DFT results

formula & space group & system & functional & remark & result \\
\hline
Hg2SnBr2 & R-3m & - & r²SCAN+rVV10 & - & electron mass (in the ab plane) 0.32 m_e; electron mass (along c) 0.27 m_e \\
intermetallic La3Pt7Au2 & R-3m & - & r2SCAN & - & resistivity times mean free path along worst axis 26.7 ×10⁻¹⁶ Ω m² \\
barium zirconium osmium oxide (Ba3ZrOs2O9) & P6_3/mmc & 189Os nuclear gamma resonance (NGR) spectrum & r2SCAN & - & isomer shift against a source of ¹⁸⁹Ir (Os) 0.79 mm/s \\
Ag2ZnSnS4 & I-42m & - & r2SCAN & - & electronic permittivity 6.91; ionic permittivity 2.87; refractive index 2.63; birefringence 0.059; reflectance below the gap 0.202; electronic polarisability 29.0 Å³ per formula unit \\
YB12 contact on F-terminated diamond(110) & - & - & r²SCAN with HSE06 band edges & this method failed its lab check & electron barrier 0.20 eV; hole barrier 5.09 eV \\
Sn3O4 & Pbam & - & r2SCAN & - & bulk modulus 41 GPa \\
cesium bismuth hafnium sulfide (CsBiHf2S6) & Pnma & - & r²SCAN+rVV10, with faces that a learned potential relaxed and DFT didn't & - & formation energy of a 5 nm particle, from slabs that a learned potential relaxed and DFT didn't -1.377 eV per atom \\
HgCdGeSe4 & I-4 & - & r²SCAN+rVV10 shifted to the HSE06 gap & - & computed onset above band gap 0.05 eV; onset of direct absorption at 10 per μm 2.57 eV; direct absorption at 589 nm 5.0 per μm; efficiency of an ideal solar cell 0.5 μm thick by direct absorption 29.7 % \\
AlGaN2(110) [wurtzite (10-10)] on Nb2O5(001), fit 3 & - & - & r²SCAN+rVV10 & - & work of separation 1.37 J/m²; shortest distance across 1.77 Å; interface dipole -0.323 eV \\
Pb3O4 & Pbam & electrons & r²SCAN + spin-orbit coupling & - & Seebeck coefficient at 600 K (doping 1e+18 per cm³) -575 μV/K; Seebeck coefficient at 600 K (doping 1e+19 per cm³) -378 μV/K; Seebeck coefficient at 600 K (doping 1e+20 per cm³) -192 μV/K; Seebeck coefficient at 600 K (doping 1e+21 per cm³) -63 μV/K \\
CaCo3(P2O7)2 & P2_1/c & - & r²SCAN+U & - & shear modulus 51.5 GPa; Young's modulus 132 GPa; Poisson ratio 0.28; density 3.78 g/cm³; hydrostatic bulk modulus 100 GPa; universal anisotropy index 0.21 \\
BaLa2O4 & Fd-3m & electrons & r²SCAN + spin-orbit coupling & - & highest power factor over relaxation time (with a coefficient of at least 100 microvolt per K, 300 K) 2.9 ×10¹⁰ W/(m K² s); highest power factor over relaxation time (with a coefficient of at least 100 microvolt per K, 600 K) 18 ×10¹⁰ W/(m K² s) \\